| compound | symmetry | system | functional | remark | result |
|---|---|---|---|---|---|
| Cs8Sn7PoI8O48 | P312, #149 | - | r²SCANh | - | V/N 19 Å^3/atom |
| amorphous Si2N2O | - | K_i, average over sites | r²SCAN | the same calculation in HSE06 failed its lab check in oxides; a learned potential made the glass | (+1/0) thermodynamic transition level above the valence band edge 2.85 eV |
| AuInTe2 | P1, #1 | under biaxial strain of +0.8% in the (001) plane | PET-OMAD-S (machine-learned potential) | - | strain-induced change in total energy 0.684 meV per atom; avg. in-plane stress (+ = tension) 0.447 GPa |
| Ca2AuAl | P2_1/m, #11 | - | r²SCAN | - | shortest Au–Al bond length 2.56 angstrom; shortest Ca–Al bond length 3.18 angstrom |
| AgAlSiS4 | I-4, #82 | under biaxial strain of +0.5% in the (001) plane | N12 | - | strain-induced change in total energy 0.034 meV per atom; avg. in-plane stress (+ = tension) 0.199 GPa |
| CaNbO2N | Pmc21 | - | r²SCAN | - | Nb 4d PDOS per atom integrated over occupied states 2.7; barycentre of the filled part of the Nb 4d band referenced to the valence band edge Ev -3.74 eV; O 2p PDOS per atom integrated over occupied states 5.0; barycentre of the filled part of the O 2p band referenced to the valence band edge Ev -3.12 eV; N 2p PDOS per atom integrated over occupied states 4.2; barycentre of the filled part of the N 2p band referenced to the valence band edge Ev -1.90 eV |
| BaSrTaN3 | C2/c, #15 | - | r²SCAN | elastically unstable | density ρ 7.07 g/cm^3 |
| AgCuS | Pnma, #62 | F_S | r²SCAN with HSE06 band edges | - | (+1/−1) thermodynamic transition level above the valence band edge 0.65 eV; (+1/−1) thermodynamic transition level below the conduction band edge 0.57 eV |
| Ag2ScInS4 | I-4, #82 | +3.6% [001]/[100] shear strain | HSE06 | - | calculated electronic band gap 2.6 eV |
| pyrochlore Lu2Mn2O7 | - | at 4 GPa | CHGNet 0.3.0 (machine-learned potential) | - | V/N 11 Å^3/atom |
| Pt6GaSn | I-42m, #121 | - | r²SCAN | - | calculated electronic band gap 0.0 eV |
| Ir5Sn7 | I4mm, #107 | temperature: 300 K | r²SCAN | - | heat-carrier mean free path (median) 30 nm; median speed of heat-carrying phonons 2.2 km/s; median relaxation time of heat-carrying phonons 13 ps |
| CoAlTeO6 | C2/c, #15 | - | r²SCAN+U | - | Néel temperature 80 K; T_MFA 104 K; TCW -77 K; bandwidth of spin-wave excitations 15 meV; maximum magnon velocity v_max 9.8 km/s; magnon velocity (minimum) 2.5 km/s |
| ordered CoGa0.5Al0.5 | P4/mmm, #123 | - | r²SCAN | - | C11 353 GPa; C12 72.9 GPa; C13 122 GPa; C33 249 GPa; C44 142 GPa; C66 102 GPa |
| Ca3ZnAl3Si2 | P-62m | - | r²SCAN | - | real part of the dielectric function at 633 nm -1.8; imaginary permittivity ε″ at 633 nm 27 |
| GaTe monolayer/Re(10-10) interface | - | - | r²SCAN+rVV10 | the sheet didn't stay whole | unrelaxed separation energy per unit area 1.93 J/m^2; vertical distance between the monolayer and the surface 2.28 angstrom; contact work function 4.87 eV; change in E_vac after adding the 2D layer -0.416 eV |
| low-temperature tetragonal La2NiO4 | - | - | Boltzmann equation in r²SCAN+U | - | wave-like tunneling fraction of the lattice thermal conductivity at 300 K from the Boltzmann transport equation with r2SCAN+U 24.76 %; mean fractional linewidth ⟨Γ/ω⟩ at T = 300 K from the r2SCAN+U phonon Boltzmann equation 5.01 % |
| LaAgSi | I4_1md, #109 | in the unit cell of LaZnSi | r²SCAN | - | min. optical phonon freq. at Γ (imag. as negative) 80.08 cm^-1 |
| ordered NaIn0.75Al0.25S2 | R-3m, #166 | - | r²SCAN | - | ⟨q_Bader⟩(Na) 0.86 e; ⟨q_Bader⟩(In) 1.46 e; ⟨q_Bader⟩(Al) 2.33 e; ⟨q_Bader⟩(S) -1.27 e |
| cubic YB12(110) on a rhombohedral NaInS2(10-14) substrate | - | - | r²SCAN+rVV10 | this method failed a lab check: work of separation | interface separation energy 1.20 J/m^2 |
| CdSnAsP | Cc, #9 | - | r²SCAN+rVV10 | - | magnitude of e²qQ/h at the As site 119 MHz; highest As NQR frequency 63.6 MHz; phosphorus electric field gradient (Vzz) -5.84 ×10²¹ V/m²; ηQ(P) 0.82 |
| C34H42Cl2N2 | P-1, #2 | - | r²SCAN+rVV10 | - | C45 0.4 GPa; C46 1.1 GPa; C56 0.1 GPa |
| ordered Mg0.5Zn0.5Te | P3m1, #156 | - | r²SCAN + SOC | - | intrinsic carrier concentration ni at T = 900 K 1e+15 per cm³ |
| ThTcAsN | P4/nmm | - | r²SCAN | - | density of states at the Fermi level with spin-orbit coupling 0.30 per eV per atom |
| YbBr2 | P-3m1, #164 | - | TM | 4f levels left out | orientationally averaged effective hole mass (harmonic average) 1.174 m₀ |
| SiC2N4 | Pn-3m | +3.6% biaxial strain in the (111) plane, other dimensions held | r²SCAN | - | median photon energy of the optical transitions 6.497 eV; strain-induced change in total energy 35.99 meV per atom; avg. in-plane stress (+ = tension) 7.583 GPa |
| cubic PbS(111) on orthorhombic FeP2(010) | - | - | r²SCAN+rVV10 with HSE06 band edges | - | VBO (PbS relative to FeP2) 1.26 eV; CBO (PbS relative to FeP2) 0.0844 eV |
| Sr3CrN3 | P6_3/m, #176 | conduction electrons | r²SCAN + SOC | The undoped crystal's own electrons and holes change the coefficient by 10 μV/K or more up to 10²⁰ per cm³ at 300 K, up to 10²¹ at 600 K and up to 10²¹ at 900 K, and the second set's often at heavier doping and lower temperature too. Those values, of which some even have their sign reversed, hang on the overlap, and on giving electrons and holes the same relaxation time. r2SCAN can close a real gap. HSE06 gives these bands no gap | Seebeck coefficient α for a doping density of 1e+18/cm³ at 300 K -5 μV/K; Seebeck coefficient α for a doping density of 1e+19/cm³ at 300 K -5 μV/K; Seebeck coefficient α for a doping density of 1e+20/cm³ at 300 K -4 μV/K; Seebeck coefficient α for a doping density of 1e+21/cm³ at 300 K 6 μV/K |
| Zr4Pd3Pt | Pm, #6 | - | r²SCAN | - | C46 0.6 GPa |
| ordered Cs0.5Rb0.5LiMoO4 | P3, #143 | - | r²SCAN | - | formation energy from the elements -2.3 eV per atom |
| P-3m1 Ta2C(0001) on P4/nmm BiOF(001) | - | - | r²SCAN+rVV10 | - | shortest distance across the interface 2.18 angstrom; interface dipole barrier 1.33 eV |
| HgCd2Te2Se | Cmc2_1, #36 | Va_Cd, in the growth regime where the defect forms most readily | r²SCAN+rVV10 with HSE06 band edges | further charges may be stable | ΔHf (EF = E_VBM + Eg/2) 1.35 eV |